Simulation summary

Crystal & Symmetry & System & measured & Functional & Remark & Result \\
\hline
ordoñezite (zinc antimonate) & - & - & density = 6.73 g/cm³ (ordoñezite, calculated from X-ray cell) & DFT-r2SCAN & - & energy above the hull (EAH) 0.0 meV/atom; E_coh per atom 4.23 eV per atom; D_calc 6.60 g/cm³; formation energy per atom including spin-orbit coupling -1.595 eV per atom \\
Li3Pa3USe8 & R-3m & - & - & DFT-r2SCAN & - & ρλ along the worst axis 89.1 ×10⁻¹⁶ Ω m²; spin polarisation of the current 100 % \\
monoclinic MgSc₃Hf₂N₆ (magnesium scandium hafnium nitride) & C2/m & - & - & DFT-r2SCAN & - & real permittivity ε′ at 633 nm 3.6; imaginary part of the dielectric constant at a wavelength of 633 nm 0.44 \\
tetragonal Ba₂Ca₂P₂Se & I4/mmm & - & - & r2SCAN+rVV10 & - & conduction-band effective mass parallel to the ab plane 0.27 mₑ; me*[001] 1.6 mₑ \\
Be2Ge2As3P & C2 & electrons & - & r2SCAN + SOC & The undoped crystal's own electrons and holes change the coefficient by 10 μV/K or more up to 10¹⁸ per cm³ at 900 K, and the second set's often at heavier doping and lower temperature too. Those values hang on the gap, and on giving electrons and holes the same relaxation time. r2SCAN usually makes a gap too narrow. HSE06 gives these bands a gap of 1.24 eV & largest ratio of power factor to scattering time at 300 K 6.4 ×10¹⁰ W/(m K² s); largest ratio of power factor to scattering time at 600 K 29 ×10¹⁰ W/(m K² s); largest ratio of power factor to scattering time at 900 K 67 ×10¹⁰ W/(m K² s) \\
Y7Sc & Fm-3m & - & - & DFT-r2SCAN & - & N(EF) 1.30 per eV per atom \\
Y3IrPd2 & Cmmm & - & - & DFT-r2SCAN & - & ρλ along the worst axis 13.1 ×10⁻¹⁶ Ω m² \\
tetragonal MgBe₂ZnS₄ (magnesium beryllium zinc sulfide) & P-42m & +1% biaxial strain in the (001) plane & - & DFT-HSE06 & - & lowest zone-center optical phonon frequency (negative if imaginary) 117.9 cm^-1 \\
Zr₅Si₃ (0001) [P6₃/mcm] on top of TlBiS₂ (0001) [R-3m] & - & - & - & r2SCAN+rVV10 & - & shortest interatomic distance across the interface 2.47 Å \\
LiZrRhSn & F-43m & - & - & DFT-HSE06 & - & cell parameter a 6.414 Å; D_calc 8.050 g/cm³; average nearest-neighbor distance 2.777 Å; average bond length from Li to its 8 closest atoms 2.777 Å \\
intermetallic Ca₄PtAu & - & film with its surfaces parallel to the (101) planes, about 12 Å thick ({111} on the underlying cubic axes), with Y for the outermost Ca & - & DFT-HSE06 & - & electronic density of states near the Fermi level (within about 0.2 eV) 0.774 states/eV per atom \\
rhombohedral SrCaMgN₆C₆O₆ & R3 & - & - & optB88-vdW & - & formation energy -1.37 eV per atom \\
monoclinic intermetallic Ni₂Rh₆Pd & C2/m & - & - & DFT-r2SCAN & - & shortest Rh–Rh distance 2.57 Å; dNN(Ni–Rh) 2.60 Å; dNN(Ni–Pd) 2.67 Å \\
Y2Pd5Ag & I4/mmm & neutral Y-on-Ag antisite, 32-atom cell, from the pure elements & - & DFT-HSE06 & doubtful: it includes the strain energy of another functional's geometry & defect formation enthalpy ΔHf 1.40 eV \\
CaInGaF6 & P312 & - & - & DFT-r2SCAN & - & computed Eg^dir 4.32 eV \\
tetragonal BaMn₂Sb₂ (barium manganese antimonide) & I4/mmm & +3% uniaxial strain along [100], other dimensions held & - & DFT (LDA) & not the ground state & total magnetic moment per atom 1.36 μB per atom \\
rhombohedral InGa₂BP₄ & R3m & - & - & MACE-MPA-0 (machine-learned potential) & - & lowest zone-center optical phonon frequency (negative if imaginary) 54.38 cm^-1 \\
Sc3MgNi8 & R3m & - & - & DFT-r2SCAN & - & average QTAIM atomic volume of Sc 10.7 Å^3; average QTAIM atomic volume of Mg 5.7 Å^3; average QTAIM atomic volume of Ni 15.1 Å^3 \\
orthorhombic intermetallic Sr₂Pd₄Zn₅ & Fmmm & - & - & DFT-r2SCAN & - & cell volume per atom 19.5 Å3/atom \\
hexagonal intermetallic Ti₆MnBi₂ & P-62m & - & - & DFT-r2SCAN & - & C11 173 GPa; C12 84.8 GPa; C13 68.0 GPa; C33 115 GPa; C44 70.4 GPa \\
rhombohedral SrLa₂PbO₆ (strontium lanthanum lead oxide) & R-3 & - & - & DFT-HSE06 & - & onset energy of strong light absorption (abs. coeff. 10/μm) 4.727 eV; reflectivity at 589 nm 10.80 %; refractive index at 589 nm 1.979; optical extinction coefficient at a wavelength of 589 nm 0.000; refractive index at 193 nm 2.373; optical extinction coefficient at a wavelength of 193 nm 0.178 \\
monoclinic Y₄Sb₂AsTe & P2/m & - & - & r2SCAN+rVV10 & - & average QTAIM atomic volume of Y 16.6 Å^3; average QTAIM atomic volume of Sb 41.2 Å^3; average QTAIM atomic volume of As 36.2 Å^3; average QTAIM atomic volume of Te 39.8 Å^3 \\
monoclinic Au₂F₅ (gold fluoride) & C2/c & - & - & DFT-r2SCAN & - & m* of holes at 19° from the c-axis 1.6 mₑ; hole effective mass mh* at 19° from the (100) normal 5.5 mₑ; hole effective mass along [010] 7.2 mₑ \\
rhombohedral WRu₃Si₄ (tungsten ruthenium silicide) & R3 & - & - & DFT-HSE06 & - & formation energy -0.61 eV per atom \\